First-principles data

Crystal, Space group, Functional, Result
BeBrCl, Ima2, r2SCAN+D3(BJ), conventional cell volume (12 atoms) 290.8 Å³; volume per atom 24.23 Å³
BaSn₂O₅, Cmcm, HSE06, volume of the unit cell (32 atoms) 466.9 Å³; volume per atom 14.59 Å³
Ba2GeO4, Pnma, r2SCAN+rVV10, conventional cell volume (28 atoms) 465.8 Å³
RbAgZnS₂, C2/c, PET-OMat-S+D3(BJ) (machine-learned potential), cell volume (Z = 4) 469.3 Å³
La₃Al₂GaO₉, P-3m1, PBE, conventional cell volume (Z = 1) 170.5 Å³
tungsten trisulfide, Pm-3m, PBEsol, volume of the unit cell 99.87 Å³; number of atoms in the cell 4; volume per atom 24.97 Å³
K₂BaO₂, P-3m1, r²SCAN, cell volume V (5 atoms) 106.1 Å³; volume per atom 21.22 Å³
Ni₈GeSi₇, Pm, r²SCAN, volume of the unit cell 193.1 Å³; number of formula units Z 1
inverse perovskite Ca₃SnO, -, r2SCAN+rVV10, volume of the unit cell 110.5 Å³; number of atoms in the cell 5
Nb₄Zn, Fmmm, MACE-MPA-0 (machine-learned potential), cell volume V (20 atoms) 349.5 Å³
Ni₂ZnC, Fm-3m, PET-OMat-S (machine-learned potential), conventional cell volume (Z = 4) 162.9 Å³
Nb₃Fe₅B₂, P4/mbm, r²SCAN, cell volume V (Z = 2) 230.0 Å³
MgZn₅S₂Se₄, Cm, r²SCAN, volume of the conventional unit cell (24 atoms) 533.1 Å³; volume per atom 22.21 Å³
RbCuCoO2, P21, r2SCAN+U, cell volume V (Z = 2) 191.9 Å³
CsAgHgSe₂, Cmme, r2SCAN+rVV10, conventional cell volume (Z = 4) 608.0 Å³
In₃B₂Sb₅, C2/m, PBEsol, cell volume V (Z = 2) 471.1 Å³
BaAg₂SiS₃Se, P1, r²SCAN, cell volume V (Z = 1) 191.9 Å³
ScZr₂PdCu₂Al₃, Amm2, r2SCAN+D3(BJ), unit-cell volume (Z = 2) 299.3 Å³
TaAu₂Ga, Cmmm, HSE06, unit cell volume 136.5 Å³; number of atoms in the cell 8; volume per atom 17.06 Å³
Ni7Cu2, P-3m1, r²SCAN, cell volume 96.30 Å³; number of atoms in the cell 9
DyCuGe, P6₃mc, r²SCAN, unit cell volume (6 atoms) 112.3 Å³
Sn5Si3C2, Cm, PBE, conventional cell volume 424.1 Å³; number of formula units Z 2
InGaSe2, R3m, PBE+D3(BJ), "unit cell volume (hexagonal axes, 12 atoms) 319.6 Å³; volume per atom 26.63 Å³"
AgAuZn, Cm, r²SCAN, conventional cell volume 195.0 Å³; number of atoms in the cell 12